DFT results

Within DFT (PBE), MgNd2Ni2 (space group P4/mbm) is found to have a unit cell volume of 217.7 Å³, a number of formula units Z of 2 and a volume per atom of 21.77 Å³.